Calculated properties

At the DFT (PBEsol) level, CsKPtTe2 (Imm2, orthorhombic) (remark: doubtful) shows an electron effective mass m* of 0.47 m_0.

At the r²SCAN+U level, Sr6MgW4O18 (P1, triclinic) shows an electron effective mass m* of 20.00 m_0.

According to r²SCAN+rVV10, CsGdCdTe3 (Cmcm, orthorhombic) has an electron effective mass m* of 42.00 m_0.

At the r²SCAN+rVV10 level, C16H16FNO3 (P21) shows an electron effective mass m* of 14.00 m_0.

At the DFT-LDA level, Rb2LiOCl (P4/mmm) shows an electron effective mass m* of 0.39 m_0.

According to WC, ZnTe (zinc telluride) (P6422, hexagonal) has an electron effective mass m* of 0.06 m_0. When ZnTe (F-43m) is measured, the electron mass is 0.12 m_e (weighted average over directions).

According to r2SCAN meta-GGA, NaMnP (P4/nmm) has an electron effective mass m* of 1.50 m_0.

At the r2SCAN meta-GGA level, orthorhombic scandium tungstate shows an electron effective mass m* of 1.50 m_0.

At the r²SCAN+rVV10 level, Tl3BiI4Br2 (C2) shows an electron effective mass m* of 0.65 m_0.

According to r2SCAN meta-GGA, Ag3PO4 (silver(I) phosphate) (Pmn21, orthorhombic) has an electron effective mass m* of 0.42 m_0.

According to r²SCAN+U+rVV10, Mn(OH)Br (C2/m) has an electron effective mass m* of 0.33 m_0.

According to r2SCAN meta-GGA, YNbS4 (C2/c, monoclinic) has an electron effective mass m* of 0.43 m_0.

According to r2SCAN meta-GGA, Ta4Os2NiPdSn4 (I-4, tetragonal) (+3% biaxial strain in the (001) plane) (remark: doubtful) has an electron effective mass m* of 0.82 m_0.

According to r²SCAN+rVV10, Tl3CePu2S6 (C2/m, monoclinic) has an electron effective mass m* of 6.20 m_0.

According to r2SCAN meta-GGA, Cs2Na2TiTe4 (C222, orthorhombic) (remark: doubtful) has an electron effective mass m* of 4.91 m_0.

At the DFT (PBEsol) level, SrMg2V2O8 (R3m, rhombohedral) shows an electron effective mass m* of 3.70 m_0.

At the r²SCAN+U+rVV10 level, VBr2Cl (Cmcm, orthorhombic) shows an electron effective mass m* of 7.70 m_0.

According to r2SCAN meta-GGA, LiSi2BO6 (Ibam, orthorhombic) has an electron effective mass m* of 0.58 m_0.

According to r²SCAN+D3(BJ), a 2D form of HfPt2S6 (R-3, rhombohedral) (2 layers) has an electron effective mass m* of 0.88 m_0.

At the r2SCAN meta-GGA level, Na3PbF7 (Cm, monoclinic) shows an electron effective mass m* of 0.93 m_0.

According to HISS, NaZn2AlTe4 (I-42m, tetragonal) has an electron effective mass m* of 0.16 m_0.

At the r²SCAN+rVV10 level, Y7PdBr12 (R-3, rhombohedral) shows an electron effective mass m* of 1.50 m_0.

At the r²SCAN+rVV10 level, orthorhombic caesium lead bromide shows an electron effective mass m* of 0.71 m_0.

At the r2SCAN meta-GGA level, Cu4ZrS4 (I-42m, tetragonal) shows an electron effective mass m* of 0.77 m_0.

According to r2SCAN meta-GGA, Li2AcInS4 (I-42m, tetragonal) has an electron effective mass m* of 0.60 m_0.

At the rVV10 level, Ge4SSe3 (P21/m, monoclinic) (remark: doubtful) shows an electron effective mass m* of 0.28 m_0.

At the HSE06 hybrid DFT level, Na2ZnSiTe4 (I-4, tetragonal) shows an electron effective mass m* of 1.33 m_0.

According to mTASK, Au2GeSe3 (Cmc21, orthorhombic) has an electron effective mass m* of 0.43 m_0.

According to rVV10, CaAl2S4 (R-3m) has an electron effective mass m* of 0.26 m_0.

At the HSE06+D3(BJ) level, C34H20F4O2 (P-1, triclinic) (at 4.5 GPa) (remark: doubtful) shows an electron effective mass m* of 2.17 m_0.

According to r2SCAN meta-GGA, Zn2SnS4 (I-42m, tetragonal) has an electron effective mass m* of 0.30 m_0.

According to r2SCAN meta-GGA, MgK2SnS4 (P-42m, tetragonal) (on the lattice of MgAg2SnS4) has an electron effective mass m* of 0.35 m_0.